[r2SCAN+rVV10] ML BiOCl/1T-TaS2: unrelaxed work of adhesion = 0.232 J/m2, vertical distance between the monolayer and the surface = 3.192 Å, WF of the contact = 5.195 eV
[r²SCAN] L12 NbZn3 (Pm-3m), (110) surface, ending in half a plane of Zn over NbZn: surface energy per unit area = 2.1 J/m2
[vdW-DF] orthorhombic potassium sodium gold selenide (KNaAu2Se2) (Amm2, #38): atomic volume = 29 Å^3/atom
[r²SCAN] rhombohedral lutetium ruthenium oxide (Lu6RuO12) (R-3, #148): log-log slope of magnetic moment versus volume = -3.17, B = 162 GPa